Compound; Symmetry; Method; Result
Mg30AlTiO32; P4/mmm, tetragonal; r²SCAN+U shifted to the HSE06 gap; "theoretical excess of the optical onset over the energy gap 3.18 eV; photon energy at which the direct absorption coefficient reaches 10 μm⁻¹ 6.34 eV; α at 589 nm (direct transitions only) 0.023 per μm; limiting efficiency of a 0.5-micrometre-thick solar cell based on the direct absorption spectrum 0.3 %"
AgTlAt2; I4/mcm, tetragonal; r²SCAN+rVV10 shifted to the HSE06 gap; "theoretical excess of the optical onset over the energy gap 0.39 eV; photon energy at which the direct absorption coefficient reaches 10 μm⁻¹ 2.86 eV; α at 589 nm (direct transitions only) 1.4 per μm; limiting efficiency of a 0.5-micrometre-thick solar cell based on the direct absorption spectrum 17.5 %"
Ra2PoF2; I4/mmm, tetragonal; r²SCAN shifted to the HSE06 gap + SOC; "theoretical excess of the optical onset over the energy gap 0.14 eV; photon energy at which the direct absorption coefficient reaches 10 μm⁻¹ 3.03 eV; α at 589 nm (direct transitions only) 1.3 per μm; limiting efficiency of a 0.5-micrometre-thick solar cell based on the direct absorption spectrum 20.4 %"
Ac2FeIrO8; P-1, triclinic; r²SCAN+U shifted to the HSE06 gap; "theoretical excess of the optical onset over the energy gap 0.11 eV; photon energy at which the direct absorption coefficient reaches 10 μm⁻¹ 1.64 eV; α at 589 nm (direct transitions only) 17 per μm; limiting efficiency of a 0.5-micrometre-thick solar cell based on the direct absorption spectrum 29.9 %"
Rb2Sn2(NH3); P21/c, monoclinic; r²SCAN+rVV10 shifted to the HSE06 gap; "theoretical excess of the optical onset over the energy gap 0.19 eV; photon energy at which the direct absorption coefficient reaches 10 μm⁻¹ 2.03 eV; α at 589 nm (direct transitions only) 21 per μm; limiting efficiency of a 0.5-micrometre-thick solar cell based on the direct absorption spectrum 22.9 %"
MgPuBr4; P2/m, monoclinic; r²SCAN+rVV10 shifted to the HSE06 gap; "theoretical excess of the optical onset over the energy gap 0.17 eV; photon energy at which the direct absorption coefficient reaches 10 μm⁻¹ 1.46 eV; limiting efficiency of a 0.5-micrometre-thick solar cell based on the direct absorption spectrum 21.8 %"
CeGdZn2As2O2; P4mm, tetragonal; r²SCAN shifted to the HSE06 gap; "theoretical excess of the optical onset over the energy gap 0.01 eV; photon energy at which the direct absorption coefficient reaches 10 μm⁻¹ 3.63 eV; α at 589 nm (direct transitions only) 0.79 per μm; limiting efficiency of a 0.5-micrometre-thick solar cell based on the direct absorption spectrum 24.5 %"
Y3ScC2S2; P3m1, trigonal; r²SCAN shifted to the HSE06 gap; "theoretical excess of the optical onset over the energy gap 0.41 eV; photon energy at which the direct absorption coefficient reaches 10 μm⁻¹ 1.24 eV; α at 589 nm (direct transitions only) 18 per μm; limiting efficiency of a 0.5-micrometre-thick solar cell based on the direct absorption spectrum 14.7 %"